Computed values

monoclinic BaYAgS3 (space group P21/m, #11) / r²SCAN+rVV10 / hole mass along the b-axis: 0.48 m₀ / hole effective mass at 9° from the normal to the bc plane: 3.2 m₀ / m_h* (9° from c): 11 m₀
triclinic Nb2S9 (space group P-1, #2), As atom occupying a S lattice site (As_S), 2i site at (0.01, 0.58, 0.79), under the growth conditions most favorable for the defect / r²SCAN+rVV10 with HSE06 band edges / charge-state -1 formation energy (E_F at the VB maximum): 1.37 eV
C2H10O3S (space group P21/c) / r²SCAN+rVV10 / effective mass of electrons: 2.60 m₀
LiAuS (space group Fddd) / r²SCAN shifted to the HSE06 gap / theoretical onset–gap separation (E_onset − E_gap): 0.10 eV / photon energy at which the direct absorption coefficient reaches 10 μm⁻¹: 3.20 eV / linear absorption coefficient (direct transitions, 589 nm): 0.00 per μm / ideal solar cell efficiency for a 0.5 μm thick absorber with direct absorption only: 14.1 %
orthorhombic Sc6Co2Ni (space group Immm, #71) / r2SCAN / highest spin moment in any atom-centred sphere: 0.76 μ_B
V4SnN2O (space group P-6m2), on the lattice of Ti4SnN2O / PBEsol / density of states within about 0.2 eV of the Fermi energy: 1.029 states/eV per atom
Ti5Si3B (space group P63/mcm), (10-11) surface, ending in half a plane of Ti2B over TiSi / r2SCAN / work function Φ: 3.55 eV
orthorhombic YPd2Ga4 (space group Pnma, #62) / r2SCAN / volume per atom: 17.3 Å3/atom
orthorhombic KMnCl3 (space group Pnma, #62) / r²SCAN+U / elastic shear modulus: 15.5 GPa / Young's modulus: 40.3 GPa / lateral contraction ratio ν: 0.30 / calculated density: 2.67 g/cm^3 / bulk modulus of elasticity: 33.8 GPa / elastic anisotropy index Aᵁ: 0.12; vs measured: KMnCl3 (tetragonal perovskite): density 2.67 g/cm³ (flotation in toluene)
orthorhombic GdCrO3 / r²SCAN+U / magnetization M: 0.00 μB per atom
tetragonal TiCr2Ni9 (space group P4/mmm, #123) / r2SCAN / magnitude of the Cr quadrupole coupling constant: 0.201 MHz / highest zero-field quadrupole resonance frequency of the Cr nuclei: 0.101 MHz
Ca2MgS3 (space group Immm) / r2SCAN / elastic shear modulus: 44.3 GPa / Young's modulus: 109 GPa / lateral contraction ratio ν: 0.22 / calculated density: 2.61 g/cm^3 / bulk modulus of elasticity: 65.7 GPa / elastic anisotropy index Aᵁ: 0.07
cubic Al8SbAs7 (space group F-43m, #216), C atom occupying an As lattice site (C_As), 24g site at (0.5, 0.25, 0.25), under growth conditions most favorable to the defect / r²SCAN with HSE06 band edges / charge-state 0 formation energy (E_F at the VB maximum): 1.99 eV / charge-state -1 formation energy (E_F at the VB maximum): 2.06 eV
Ni2Ge/InAlP2(001) stack / r2SCAN / interface energy per unit area: 0.92 J/m2
BaRhPt2In4 (space group R-3m) / r2SCAN / average partial charge on barium by Bader partitioning: 1.24 e / average partial charge on rhodium by Bader partitioning: -0.57 e / average partial charge on platinum by Bader partitioning: -1.18 e / average partial charge on indium by Bader partitioning: 0.42 e
tetragonal MgLa2Y (space group P4mm, #99), (001) plane strained biaxially by -1.6% / SOGGA / theoretical band gap: 0.00 eV